Crystal  Symmetry  Functional  Minimum eigenvalue of the hole effective-mass tensor [m_0]  Hole effective mass in the heaviest direction [m_0]  Density of states effective mass of holes m$_{dh}$ [m_0]  Splitting between the top two valence bands at the VBM [eV]  Minimum splitting between the top two valence bands near the VBM [eV]  Splitting between the spin-up and spin-down valence band maxima [eV]
monoclinic titanium(IV) carbonate (Ti(CO$_3$)$_2$)  P2$_1$/c  DFT-r2SCAN  1.67  3.83  2.50  0.29  0.05  0.00